DFT results

| Formula | Symmetry | System | Functional | Remark | Result |
|---|---|---|---|---|---|
| TiN2 (titanium dinitride) | Pnnm | - | DFT-LDA | - | near-Fermi-level density of states (DOS, window half-width ≈ 0.2 eV) 0.232 states/eV per atom |
| Li4FeN2 (lithium nitridoferrate(II)) | Immm | - | DFT-LDA | doubtful: this method may have relaxed the cell to another structure than the given one | near-Fermi-level density of states (DOS, window half-width ≈ 0.2 eV) 0.358 states/eV per atom; largest local magnetic moment (spin contribution) 0.000 μB |
| Sc3S2 | R-3m | -1.5% biaxial strain in the (10-10) plane | DFT-LDA | - | near-Fermi-level density of states (DOS, window half-width ≈ 0.2 eV) 0.973 states/eV per atom |
| WRuAl2 | Ama2 | lattice parameters set to WRuIr2 values | r²SCAN | doubtful | near-Fermi-level density of states (DOS, window half-width ≈ 0.2 eV) 0.540 states/eV per atom |
| Co2CuAl4 | R-3m | lattice parameters set to Ir2CuAl4 values | GAM | - | near-Fermi-level density of states (DOS, window half-width ≈ 0.2 eV) 0.460 states/eV per atom |
| V2PdCu | P4/mmm | +4.5% shear strain between [001] and [110] | r²SCAN | - | near-Fermi-level density of states (DOS, window half-width ≈ 0.2 eV) 0.881 states/eV per atom; ⟨vF⟩ 3.226 10⁵ m/s; strain-induced change in total energy 9.797 meV/atom; σ_shear 5.282 GPa |
| Zr2RuPt3Si4 | P-4m2 | at 15 GPa | GGA-PBEsol | - | near-Fermi-level density of states (DOS, window half-width ≈ 0.2 eV) 0.326 states/eV per atom |
| Y2AgGe | Amm2 | lattice parameters set to Y2AgSi values | GGA-PBEsol | - | near-Fermi-level density of states (DOS, window half-width ≈ 0.2 eV) 0.757 states/eV per atom; ⟨vF⟩ 2.630 10⁵ m/s; directionally averaged bare plasma frequency 2.524 eV; ⟨ρλ⟩ (orientational average) 26.20 10⁻¹⁶ Ω m² |
| InBi (indium monobismuthide) | P4/nmm | - | r²SCAN | doubtful: it relaxed to a cell whose proportions differ from the given one's by over 8% | near-Fermi-level density of states (DOS, window half-width ≈ 0.2 eV) 0.248 states/eV per atom; ⟨vF⟩ 6.557 10⁵ m/s |
| YPt2Cu3 | Imm2 | - | HSE | - | near-Fermi-level density of states (DOS, window half-width ≈ 0.2 eV) 0.188 states/eV per atom |
| Mg3Au2Ag2 | R-3m | (0001)-oriented surface, slab thickness = 13.4 Å | DFT-LDA | doubtful | near-Fermi-level density of states (DOS, window half-width ≈ 0.2 eV) 0.280 states/eV per atom |
| V3PtB4 | Pmmm | (001) biaxial strain, ε = -3% | GGA-PBEsol | - | near-Fermi-level density of states (DOS, window half-width ≈ 0.2 eV) 0.772 states/eV per atom; strain-induced change in total energy 19.51 meV/atom; direction-averaged in-plane stress σip (positive for tension) -10.57 GPa |
| Hf2AlN | R-3m | (11-20)-oriented surface, slab thickness = 9.5 Å | HSE | - | near-Fermi-level density of states (DOS, window half-width ≈ 0.2 eV) 0.307 states/eV per atom |
| Co2Ga2Ge | P-3m1 | +2% biaxial strain in the (0001) plane | BLYP | - | near-Fermi-level density of states (DOS, window half-width ≈ 0.2 eV) 0.705 states/eV per atom |
| VRu2Zn | Fm-3m | - | r2SCAN+SOC | - | near-Fermi-level density of states (DOS, window half-width ≈ 0.2 eV) 0.843 states/eV per atom |
| BaIr | P63/mmc | (11-20)-oriented surface, slab thickness = 5.3 Å | WC | doubtful | near-Fermi-level density of states (DOS, window half-width ≈ 0.2 eV) 0.411 states/eV per atom |